Within WC, Cs3H2F [Cmmm, No. 65] is found to have a CBM effective mass of 0.43 m_0.
K2HfF6 [C2/c] was studied in r2SCAN, where its CBM effective mass equals 6.20 m_0.
Rb3Ce(AsO4)2 [P-3m1] was studied in r2SCAN+U, where its CBM effective mass equals 15.00 m_0.
vaterite-type yttrium borate [C2/c, No. 15] was studied in r2SCAN, where its CBM effective mass equals 1.80 m_0.
Within r2SCAN, BiCo2GaS6 [P21/m] is found to have a CBM effective mass of 1.30 m_0.
Within r2SCAN+rVV10, C11H21NO7 [P21] is found to have a CBM effective mass of 13.00 m_0.
bismutocolumbite (bismuth niobate) was studied in HSE06 with spin-orbit coupling where it matters, over all directions, where its CBM effective mass equals 1.68 m_0.
Al2ZrO5 [Cmcm] was studied in PBEsol, where its CBM effective mass equals 1.46 m_0.
Within r2SCAN+rVV10, Cs2MgSnS4 [I-4] is found to have a CBM effective mass of 0.57 m_0.
CrMg2Br6 [C2/m, No. 12] was studied in r2SCAN+U+rVV10, where its CBM effective mass equals 13.00 m_0.
Within rSCAN, RuK2H6 [P-3m1, No. 164] is found to have a CBM effective mass of 0.89 m_0.
Within r2SCAN+U, PbNiPdO4 [Imma] is found to have a CBM effective mass of 0.83 m_0.